Simulation summary

Task: estimate the r²SCAN result for Ce1 S6 Ta3 (P-62m).
Answer: volume of the unit cell (10 atoms) 207.4 Å³

Task: estimate the PBEsol result for P1 Ru2 (Pnma).
Answer: volume of the unit cell (Z = 4) 154.8 Å³

Q: What does PBEsol give for Au1 Ca1 H3 (R3m)?
A: The volume of the unit cell (hexagonal axes, Z = 3) is 179.4 Å³ and the volume per atom is 11.96 Å³.

Task: estimate the rVV10 result for Ba1 Mn1 Sn1 (P4/nmm).
Answer: volume of the unit cell 183.4 Å³ and number of atoms in the cell 6

Task: estimate the r²SCAN result for vacancy-ordered double perovskite Rb2HfCl6 (Fm-3m).
Answer: volume of the unit cell 1057 Å³ and number of atoms in the cell 36

Q: What does HSE12s give for Hf3NbN4 (P-6m2)?
A: The volume of the unit cell (8 atoms) is 89.79 Å³.

Q: What does r²SCAN give for Au12 Pb3 Sb1 (Fmm2)?
A: The volume of the unit cell (Z = 4) is 1343 Å³ and the volume per atom is 20.99 Å³.

Q: What does r²SCAN give for Pd4 Te1 (P-421c)?
A: The volume of the unit cell is 171.7 Å³, the number of formula units Z is 2 and the volume per atom is 17.17 Å³.

Task: estimate the HSEsol result for Pd3PtZnCd (I4/mmm).
Answer: volume of the unit cell (24 atoms) 357.1 Å³

Task: estimate the vdW-DF-cx result for Sc2AlN3 (I-4m2).
Answer: volume of the unit cell 156.8 Å³ and number of atoms in the cell 12

Q: What does r²SCAN give for Ge5 Sb3 (Pm-3m)?
A: The volume of the unit cell is 183.7 Å³ and the number of atoms in the cell is 8.

Q: What does r²SCAN give for Ba5 O2 Se4 Sr1 (C2/m)?
A: The volume of the unit cell is 735.0 Å³ and the number of formula units Z is 2.